First-principles data

According to PET-OMat-S (machine-learned potential), NaCuZn<sub>2</sub>H<sub>6</sub> [Fm-3m, No. 225] has a cell volume V of 370.7 Å³, a number of formula units Z of 4 and a volume per atom of 9.268 Å³.
According to GFN1-xTB (tight binding), Ga<sub>4</sub>SbAs<sub>2</sub>P [P-42m, No. 111] has a unit cell volume of 198.4 Å³, a number of formula units Z of 1 and a volume per atom of 24.80 Å³.